Simulation summary

We ran r²SCAN on a H–Zn defect pair (H_i–Zn_Ga) in beta-gallium oxide and found that its complex binding energy for (Zn_Ga-H_i)• from Zn_Ga× + H_i• (isolated defects minus complex) is 0.38 eV and its complex binding energy for (Zn_Ga-H_i)× from Zn_Ga′ + H_i• (isolated defects minus complex) is 0.75 eV.
We ran HSE06 on a Mg–B defect pair (Mg_B–B_N) in h-boron nitride (P6_3/mmc) (remark: B_N–Mg_B(+3) may not be converged; B_N(+1) may not be converged) and found that its complex binding energy for Fermi level at the valence band maximum (isolated defects minus complex) is 7.87 eV.